| compound | symmetry | system | functional | remark | result |
|---|---|---|---|---|---|
| orthorhombic calcium titanium trioxide | #62 | Ca vacancy migration, ion charge: 2, path: the easiest | r2SCAN on a learned potential's paths | - | migration barrier 2.99 eV |
| bixbyite scandium sesquioxide | - | C(i) migration, 4+ charge state | CCSD(T) embedded in RPA+ | this method missed its lab check | migration barrier (in all three dimensions) 1.98 eV |
| corundum aluminum(III) oxide | - | Ag(i) migration, 1+ charge state | RPA+ on HSE06's orbitals | this method missed its lab check | migration barrier (within the (0 0 1) plane) 1.51 eV |
| zinc-blende gallium monophosphide | - | Cl(i) migration, 1- charge state | DFT-HSE06 | not checked against measurements | migration barrier (in all three dimensions) 0.69 eV |